Calculated properties

formula; symmetry; method; computed offset of the absorption onset above the band gap [eV]; E_onset (direct absorption, α = 10/μm) [eV]; absorption coefficient at 589 nm from direct transitions [per μm]; limiting efficiency of a 0.5-micrometre-thick solar cell based on the direct absorption spectrum [%]
Li3PdNp2S6; C2/m; r²SCAN shifted to the HSE06 gap; 0.07; 1.52; 24; 30.8
K2RaBr6; P-1; r²SCAN+rVV10 shifted to the HSE06 gap; 0.00; 3.05; 0.00; 4.0
Na2BaFeV2O8; C2/m; r²SCAN+U shifted to the HSE06 gap; 0.41; 2.72; 0.00; 8.7
Na4Y3USe8; R-3m; r²SCAN+rVV10 shifted to the HSE06 gap; 0.02; 3.97; 4.0; 30.3
W2MoSe6; P-6m2; r²SCAN+rVV10 shifted to the HSE06 gap; 0.38; 2.04; 13; 21.2
MgCr3(SO4)6; P1; r²SCAN+U shifted to the HSE06 gap; 0.02; 1.14; 6.6; 30.7
Fe2VS4; Cm; r²SCAN shifted to the HSE06 gap; 0.01; 1.25; 49; 31.1
Ag2GaBSe4; I-4; r²SCAN shifted to the HSE06 gap; 0.16; 3.02; 1.0; 19.6
La5Ta2O12; C2/m; r²SCAN shifted to the HSE06 gap; 0.02; 1.69; 0.11; 14.4
NiMn5(PO4)6; R3; r²SCAN+U shifted to the HSE06 gap; 0.01; 2.86; 6.3; 31.4
Cs2Mg2BiP; P4mm; r²SCAN+rVV10 shifted to the HSE06 gap; 0.27; 2.65; 2.3; 24.4
PoCl6F2; P-1; r²SCAN shifted to the HSE06 gap+SOC; 0.37; 2.55; 3.1; 24.2
LaNiO2(O2); P-1; r²SCAN+U shifted to the HSE06 gap; 0.28; 3.02; 0.00; 7.5
SrFeO3; C2221; r²SCAN+U shifted to the HSE06 gap; 0.02; 1.06; 19; 30.8
RbKGeSe3; P-1; r²SCAN+rVV10 shifted to the HSE06 gap; 0.26; 3.43; 0.00; 6.7
lead telluride (PbTe); Cmcm; r²SCAN shifted to the HSE06 gap+SOC; 0.37; 1.03; 86; 6.1
MgFeCrO4; Imma; r²SCAN+U shifted to the HSE06 gap; 0.32; 3.71; 0.00; 4.9
CaZnAsBr; R-3m; r²SCAN+rVV10 shifted to the HSE06 gap; 0.73; 2.90; 0.040; 9.5
FrK2PtO2; Pnnm; r²SCAN shifted to the HSE06 gap; 0.04; 3.92; 0.00; 10.0
RbK3Ru2O8; P-3m1; r²SCAN shifted to the HSE06 gap; 0.09; 2.83; 0.00; 6.4